Computed values

r2SCAN+U+rVV10 run on (NH4)3KCu2Cl8·4H2O [P-4, tetragonal] finished: total spin moment = 2.00 μB per formula unit
MS2 run on NaYbS2 [R-3m, rhombohedral] (remark: in its own antiferromagnetic order) finished: total spin moment = 0.00 μB per formula unit
r2SCAN run on TiW2In [P4/nmm] finished: total spin moment = 0.00 μB per formula unit
r2SCAN+rVV10 run on Sr3C14O3 [P21, monoclinic] finished: total spin moment = 0.00 μB per formula unit